DFT results

According to r2SCAN meta-GGA, In$_{3}$AlPSb$_{3}$ (space group Amm2) has a cell volume V of 499.7 Å³, a number of atoms in the cell of 16 and a volume per atom of 31.23 Å³.
According to GGA-PBEsol, ZnS (space group P3m1) has a unit cell volume of 536.3 Å³ and a number of formula units Z of 14.